{"formula": "In6O3N2", "sg": "C2/m", "xc": "SevenNet-l3i5 (machine-learned potential)", "volume of the unit cell (Z = 2) [Å³]": 337.9}
{"formula": "Cs2Zr11NbTe8 (cesium zirconium niobium telluride)", "sg": "P4mm, no. 99", "xc": "DFT-r2SCAN", "cell volume V [Å³]": 673.0, "number of formula units Z": 1}
{"formula": "CsH2N", "sg": "P1, no. 1", "xc": "PET-OMAD-S (machine-learned potential)", "unit cell volume (4 atoms) [Å³]": 76.79}
{"formula": "Ba3BSbO3", "sg": "P63/mmc, no. 194", "xc": "DFT-PBEsol", "volume of the conventional unit cell (Z = 2) [Å³]": 383.6, "volume per atom [Å³]": 23.97}
{"formula": "ordered HfSn0.5Ge0.5O4", "sg": "I-42m, no. 121", "xc": "DFT-r2SCAN", "unit cell volume (24 atoms) [Å³]": 259.0}
{"formula": "InGaAl2P4", "sg": "P-42m", "xc": "DFT-r2SCAN", "volume of the unit cell [Å³]": 172.9, "number of formula units Z": 1}
{"formula": "Cu3PO4", "sg": "P-3m1, no. 164", "xc": "DFT-r2SCAN", "volume of the unit cell [Å³]": 181.8, "number of atoms in the cell": 16, "volume per atom [Å³]": 11.36}
{"formula": "Al2SeS", "sg": "P63mc, no. 186", "xc": "optB88-vdW", "cell volume V [Å³]": 189.7, "number of formula units Z": 2, "volume per atom [Å³]": 23.72}
{"formula": "intermetallic CrAg4", "sg": "P-1, no. 2", "xc": "PET-OMat-S (machine-learned potential)", "volume of the conventional unit cell [Å³]": 87.28, "number of formula units Z": 1}
{"formula": "WNbV2C3 (tungsten niobium vanadium carbide)", "sg": "Cm, no. 8", "xc": "DFT-r2SCAN", "unit cell volume [Å³]": 150.7, "number of formula units Z": 2, "volume per atom [Å³]": 10.77}
{"formula": "half-Heusler FeTaSb", "sg": "F-43m, no. 216", "xc": "DFT-r2SCAN", "volume of the conventional unit cell [Å³]": 207.1, "number of atoms in the cell": 12}
{"formula": "Co2Si (cobalt silicide)", "sg": "P-62m, no. 189", "xc": "DFT-PBEsol", "unit cell volume (Z = 3) [Å³]": 97.88}